* tetragonal Ir₃VHf₄ (I4/mmm, #139): r2SCAN meta-GGA Hf 5d PDOS at EF (states/eV/Hf atom) 0.44, V 3d PDOS at EF (states/eV/V atom) 1.25, Ir 5d PDOS at EF (states/eV/Ir atom) 0.36
* monoclinic RuAuTe₄ (P2/m, #10): r2SCAN+rVV10 Au 5d PDOS at EF (states/eV/Au atom) 0.047, Ru 4d PDOS at EF (states/eV/Ru atom) 0.77, Te 5s PDOS at EF (states/eV/Te atom) 0.011, Te 5p PDOS at EF (states/eV/Te atom) 0.34
* monoclinic Sn₃Pd₂Sr₃ (C2/m, #12): r2SCAN meta-GGA Sr 4d PDOS at EF (states/eV/Sr atom) 0.32, Pd 4d PDOS at EF (states/eV/Pd atom) 0.27, Sn 5s PDOS at EF (states/eV/Sn atom) 0.051, Sn 5p PDOS at EF (states/eV/Sn atom) 0.71
* orthorhombic AlPt₂Y₆ (Immm, #71): r2SCAN meta-GGA Y 4d PDOS at EF (states/eV/Y atom) 0.83, Pt 5d PDOS at EF (states/eV/Pt atom) 0.11, Al 3p PDOS at EF (states/eV/Al atom) 0.24
* orthorhombic Zn₅AgSr₆ (Cmmm, #65): r2SCAN meta-GGA Sr 4d PDOS at EF (states/eV/Sr atom) 0.80, Ag 4d PDOS at EF (states/eV/Ag atom) 0.030, Zn 3d PDOS at EF (states/eV/Zn atom) 0.005
* monoclinic Mn₂Y₂GeSiC (Cm, #8): r2SCAN meta-GGA Y 4d PDOS at EF (states/eV/Y atom) 0.41, Mn 3d PDOS at EF (states/eV/Mn atom) 0.70, Ge 4s PDOS at EF (states/eV/Ge atom) 0.013, Ge 4p PDOS at EF (states/eV/Ge atom) 0.28, Si 3p PDOS at EF (states/eV/Si atom) 0.25, C 2p PDOS at EF (states/eV/C atom) 0.10
* tetragonal VTiGe (I4/mmm, #139): r2SCAN meta-GGA Ti 3d PDOS at EF (states/eV/Ti atom) 0.61, V 3d PDOS at EF (states/eV/V atom) 0.56, Ge 4s PDOS at EF (states/eV/Ge atom) 0.003, Ge 4p PDOS at EF (states/eV/Ge atom) 0.089
* rhombohedral Fe₃WP₆O₂₄ (R3, #146): r2SCAN+U Fe 3d PDOS at EF (states/eV/Fe atom) 0.052, W 5d PDOS at EF (states/eV/W atom) 0.010, P 3p PDOS at EF (states/eV/P atom) 0.005, O 2p PDOS at EF (states/eV/O atom) 0.24
* cubic Zn₄Ir (Im-3m, #229): r2SCAN meta-GGA Ir 5d PDOS at EF (states/eV/Ir atom) 0.32, Zn 3d PDOS at EF (states/eV/Zn atom) 0.010
* orthorhombic Sn₂Au₉La₃ (Immm, #71): r2SCAN meta-GGA La 5d PDOS at EF (states/eV/La atom) 0.77, La 4f PDOS at EF (states/eV/La atom) 0.11, Au 5d PDOS at EF (states/eV/Au atom) 0.073, Sn 5s PDOS at EF (states/eV/Sn atom) 0.037, Sn 5p PDOS at EF (states/eV/Sn atom) 0.61
* tetragonal Zn₄HfMg₃ (I4/mmm, #139): r2SCAN meta-GGA Hf 5d PDOS at EF (states/eV/Hf atom) 1.15, Zn 3d PDOS at EF (states/eV/Zn atom) 0.010
* orthorhombic InPt₂Ba₅ (Immm, #71): r2SCAN meta-GGA Ba 5d PDOS at EF (states/eV/Ba atom) 0.85, Pt 5d PDOS at EF (states/eV/Pt atom) 0.095, In 5s PDOS at EF (states/eV/In atom) 0.046, In 5p PDOS at EF (states/eV/In atom) 1.18
* La2CoPN (P21/m): r2SCAN meta-GGA La 5d PDOS at EF (states/eV/La atom) 0.29, La 4f PDOS at EF (states/eV/La atom) 0.044, Co 3d PDOS at EF (states/eV/Co atom) 0.81, P 3p PDOS at EF (states/eV/P atom) 0.17, N 2p PDOS at EF (states/eV/N atom) 0.082
* tetragonal Ga₂PdIrSr (P4/nmm, #129): r2SCAN meta-GGA Sr 4d PDOS at EF (states/eV/Sr atom) 0.33, Ir 5d PDOS at EF (states/eV/Ir atom) 0.49, Pd 4d PDOS at EF (states/eV/Pd atom) 0.30, Ga 4s PDOS at EF (states/eV/Ga atom) 0.063, Ga 4p PDOS at EF (states/eV/Ga atom) 0.48
* orthorhombic Zn₃Pt₃Pd₂ (Immm, #71): r2SCAN meta-GGA Pd 4d PDOS at EF (states/eV/Pd atom) 0.47, Pt 5d PDOS at EF (states/eV/Pt atom) 0.38, Zn 3d PDOS at EF (states/eV/Zn atom) 0.008
* orthorhombic MoW₁₄Ta (Cmmm, #65): r2SCAN meta-GGA Ta 5d PDOS at EF (states/eV/Ta atom) 0.25, W 5d PDOS at EF (states/eV/W atom) 0.29, Mo 4d PDOS at EF (states/eV/Mo atom) 0.33